DFT results

Co$_{5}$Ga (010) surface [C2/m, No. 12], outermost layer CoGa, subsurface 2 Co
functional: r²SCAN
work function: 4.35 eV

KAsO3 [P-1]
functional: r²SCAN
bulk modulus: 23 GPa

Li$_{2}$HfP$_{2}$ [P$\bar{3}$m1, No. 164]
functional: r2SCAN+rVV10
net moment: 0.00 μB per atom

Ti2Sn3O10 [P-421m]
functional: HSE06
net moment: 0.00 μB per atom